Simulation summary

MgCu2-type Mo$_{2}$Hf; rev-vdW-DF2; volume of the conventional unit cell 426.7 Å³; number of atoms in the cell 24